Computed values

When L12 scandium trialuminide [Pm-3m, cubic] is calculated with r²SCAN, the total magnetic moment is 0.00 μB per formula unit.

When kagome Fe3Sn2 [R-3m, rhombohedral] is calculated with r²SCAN, the net magnetic moment is 7.28 μB per formula unit.

We ran r²SCAN on Tl2CeCu2Se4 [C2/m, monoclinic] and found that its total spin moment is 0.00 μB per formula unit.

When NiP2O6 [C2/m] is calculated with HSE (remark: another spin order may be lower), the magnetic moment per formula unit is 2.00 μB.

We ran WC on La2FeAlO6 [Fm-3m, cubic] (remark: another spin order may be lower) and found that its total spin moment is 3.83 μB per formula unit.

When Rb2MnO2 [Pbcn] is calculated with PBE+U, the net moment per formula unit is 0.00 μB.

When CdPdO3 [Cmcm, orthorhombic] is calculated with r²SCAN+rVV10, the net moment is 0.00 μB/formula unit.

We ran r²SCAN on CeRhAl4Si2 [P4/mmm, tetragonal] (remark: the magnetic order is undecided) and found that its net magnetic moment is 0.00 μB per formula unit.

When Mg6GaGe2 [Immm] is calculated with GGA-PBEsol, the magnetic moment per formula unit is 0.00 μB.

We ran r²SCAN+U on Ba3Mo2O8 [C2, monoclinic] and found that its magnetic moment is 0.00 μB/formula unit.

When Ti2SnO6 [P-31m] is calculated with HSEsol, the net moment per formula unit is 0.00 μB.

When niobium nitride (NbN) [P-62m, hexagonal] is calculated with r²SCAN, the magnetic moment is 0.00 μB/formula unit.

We ran GGA-PBEsol on MnIrSi3 [Pbcn, orthorhombic] and found that its magnetic moment per formula unit is 0.00 μB.

We ran r²SCAN on TlAuS [C2/m] and found that its total spin moment per formula unit is 0.00 μB.

When ThTeS [Pnma, orthorhombic] is calculated with r²SCAN+rVV10, the total magnetic moment is 0.00 μB per formula unit.

We ran GGA-PBEsol on Hf3Os2Ag2 [I4/mmm] and found that its net moment per formula unit is 0.00 μB.